With r2SCAN+rVV10, we obtain for C10H17Cl3CuN4O (P-1) a field gradient Vzz (Cu) of -10.8 ×10²¹ V/m², a field gradient's asymmetry (Cu) of 0.45, a quadrupole coupling size (Cu) of 57.6 MHz, a highest NQR line (Cu) of 29.8 MHz, a field gradient Vzz (O) of -13.8 ×10²¹ V/m² and a field gradient's asymmetry (O) of 0.79.
With DFT-r2SCAN, we obtain for SnIn3Ir (C2/m) a reflectance (450 nm) of 55 %, a reflectance (550 nm) of 57 %, a reflectance (633 nm) of 59 % and a reflectance (650 nm) of 60 %.
Calculations on Bi7O6F9 (Aem2) with DFT-r2SCAN yield an energy above hull of 50 meV/atom, a cohesive energy of 3.89 eV/atom, a density of 8.32 g/cm³ and a formation energy with spin-orbit coupling of -1.868 eV/atom.
With DFT-r2SCAN, we obtain for Cs3B12H12I (R-3m) (at 300 K) a cubic forces at classical thermal displacements percent of harmonic of 16.
Calculations on BaKPS4 (Pnma) with DFT-HSE06 yield a calculated least direct gap of 3.45 eV.
Calculations on MgFePdPt (Pmm2) with DFT-r2SCAN yield a formation energy of -0.49 eV per atom.
Calculations on C4H6O7Sr (P21) with r2SCAN+rVV10 yield a shear modulus of 18.3 GPa, a Young's modulus of 45.2 GPa, a Poisson ratio of 0.23, a density of 2.39 g/cm³, a hydrostatic bulk modulus of 27.5 GPa and a universal anisotropy index of 1.1.
With r2SCAN+rVV10, we obtain for AgCaSeBr (R-3m) a mean Bader charge (Ag) of 0.29 e, a mean Bader charge (Ca) of 1.53 e, a mean Bader charge (Se) of -1.04 e and a mean Bader charge (Br) of -0.79 e.
With DFT-r2SCAN, we obtain for Sn3Mn8Nb4Ge (Pm-3m) a density of 7.98 g/cm³, an energy above competing phases of 59 meV/atom, a cohesive energy of 4.19 eV/atom and a states at Fermi level of 0.39 per eV per atom.
Calculations on the (110) surface of Y5NiAu4 (P4/mmm) (9.9 Å film) with DFT-r2SCAN yield a density of states within about 0.2 eV of the Fermi level of 0.808 states/eV per atom.
Calculations on amorphous Ti90Ge10 oxide with r2SCAN+rVV10 (remark: a learned potential made the glass) yield a mean Born charge (Ge) of 4.23 e, a mean Born charge (O) of -2.58 e and a mean Born charge (Ti) of 5.28 e.
Calculations on NiLa2(110) (C2/m) (3.5 Å film) with DFT-PBEsol yield a surface energy of 1.05 J/m².
Calculations on HgCu2SiSe4 (I-42m) with HSE06 + SOC yield a undoped carriers of each sign (600 K) of 2.9e+15 per cm³ and a undoped carriers of each sign (900 K) of 1.2e+17 per cm³.
With PBEsol on HSE06 bands + SOC, we obtain for 1T-germanium disulphide an electron mobility at 300 K (mean over directions) of 76.00 cm²/(V s), an electron mobility at 300 K (in the basal plane) of 96.82 cm²/(V s), an electron mobility at 300 K (along c) of 34.35 cm²/(V s), a hole mobility at 300 K (mean over directions) of 42.90 cm²/(V s), a hole mobility at 300 K (in the basal plane) of 60.35 cm²/(V s) and a hole mobility at 300 K (along c) of 7.991 cm²/(V s).
Calculations on Cs2Al2As2O7 (Imm2) with r2SCAN + SOC yield a valence spin splitting of 0.00 meV and a conduction spin splitting of 0.00 meV.
With DFT-r2SCAN, we obtain for CaAg4Zn2 (I4/mmm) a resistivity at 300 K (a) of 13 μΩ cm and a resistivity at 300 K (c) of 11 μΩ cm.
With DFT-r2SCAN, we obtain for SnIrNiHf (F-43m) a states at the Fermi level per eV per atom of its element (Hf 5d) of 0.55, a states at the Fermi level per eV per atom of its element (Ni 3d) of 0.96, a states at the Fermi level per eV per atom of its element (Ir 5d) of 0.46, a states at the Fermi level per eV per atom of its element (Sn 5s) of 0.038 and a states at the Fermi level per eV per atom of its element (Sn 5p) of 0.33.
With DFT-r2SCAN, we obtain for zinc metagermanate (Pnma) an electron mass (along b) of 0.25 m_e, an electron mass (along c) of 0.27 m_e and an electron mass (along a) of 0.27 m_e.
Calculations on iridium (111) deposited on diamond-structured carbon (110) with r2SCAN+rVV10 yield a spacing of 1.90 Å.
With DFT-r2SCAN, we obtain for Pt2Mn (I4_1/amd) a largest spin moment within a sphere of 4.06 μB and a best other order less best altermagnet of -61 meV per magnetic atom.
With G0W0@r2SCAN, we obtain for bismoclite (bismuth(III) oxychloride) a calculated band gap by G0W0 of 4.03 eV. As measured, it has a band gap of 3.21 eV (undoped).
Calculations on a-SiO2–Li2O (90.7 mol% SiO2, 9.3 mol% Li2O) with r2SCAN+rVV10 (remark: a learned potential made the glass) yield a mean Born charge (Li) of 1.06 e, a mean Born charge (O) of -1.61 e and a mean Born charge (Si) of 3.17 e.
Calculations on Ni2Pt2Cr (C2/m) (on the lattice of WPt2Ni2) with SevenNet-0 (machine-learned potential) (remark: doubtful: it relaxed to a cell whose proportions differ from the given one's by over 8%) yield a lowest optical phonon at the zone centre (negative if imaginary) of 97.44 cm⁻¹.
Calculations on YbPd2Si2 (I4/mmm) with DFT-HSE06 yield a density of states within about 0.2 eV of the Fermi level of 0.478 states/eV per atom.
With DFT-PBEsol, we obtain for a rhodium-for-indium substitution in indium(II) sulfide (Pnnm) (1 in 16) (remark: doubtful: it relaxed to a cell whose proportions differ from the given one's by over 8%) a substitution energy of 0.72 eV.
Calculations on ordered CsI0.25Br0.75 (Cmmm) with DFT-HSE06 yield a calculated least direct gap of 5.11 eV, a calculated band gap with spin-orbit coupling of 4.83 eV and a calculated least direct gap with spin-orbit coupling of 4.83 eV.
Calculations on Co3Mn (I4/mmm) with DFT-r2SCAN yield a log moment slope with log volume of 0.38 and a hydrostatic bulk modulus of 186 GPa.
Calculations on Pt5Se6Te4 (P3m1) (at 0.5 GPa) with rVV10 yield a lowest optical phonon at the zone centre (negative if imaginary) of 21.30 cm⁻¹.
With HISS, we obtain for CuSc3(010) (Immm) (9.5 Å film) a calculated band gap of 0.00 eV.
With optB86b-vdW, we obtain for Y2BC2 (I4/mmm) a magnetic moment of 0.00 μB per atom.
Calculations on GaInZnTe3S (P1) with DFT-r2SCAN (remark: signs depend on the cell's orientation) yield a second-harmonic coefficient (d14) of 67.7 pm/V, a second-harmonic coefficient (d12) of -15.3 pm/V, a second-harmonic coefficient (d23) of 9.14 pm/V, a second-harmonic coefficient (d22) of 8.81 pm/V, a second-harmonic coefficient (d32) of 6.49 pm/V and a second-harmonic coefficient (d16) of 4.59 pm/V.
Calculations on TiO(SO4)·H2O (P212121) with DFT-r2SCAN yield an elastic constant (C11) of 104 GPa, an elastic constant (C12) of 11.8 GPa, an elastic constant (C13) of 18.7 GPa, an elastic constant (C22) of 95.2 GPa, an elastic constant (C23) of 14.8 GPa and an elastic constant (C33) of 44.3 GPa.